Simulation summary

formula & space group & functional & result \\
\hline
Ag$_2$CeO$_6$Te & R$\bar{3}$, rhombohedral & r2SCAN meta-GGA & average net Bader charge per Ag atom 0.69 e; average net Bader charge per Ce atom 2.42 e; average net Bader charge per Te atom 3.44 e; average net Bader charge per O atom -1.21 e \\
trigonal Zr$_{8}$Sn$_{2}$C$_{3}$N$_{3}$ & P$\bar{3}$m1, trigonal & r2SCAN meta-GGA & average net Bader charge per Zr atom 1.76 e; average net Bader charge per Sn atom -0.99 e; average net Bader charge per C atom -2.07 e; average net Bader charge per N atom -1.97 e \\
rhombohedral BiAs$_{3}$ & R$\bar{3}$m, rhombohedral & HSE06 hybrid DFT & electronic density of states near the Fermi level (within about 0.4 eV) 0.150 states/eV per atom \\
orthorhombic Nb$_{2}$PdSn & Immm, orthorhombic & r2SCAN meta-GGA & Nb 4d projected DOS at the Fermi level (states/eV per Nb atom) 1.03; Pd 4d projected DOS at the Fermi level (states/eV per Pd atom) 0.35; Sn 5s projected DOS at the Fermi level (states/eV per Sn atom) 0.033; Sn 5p projected DOS at the Fermi level (states/eV per Sn atom) 0.22 \\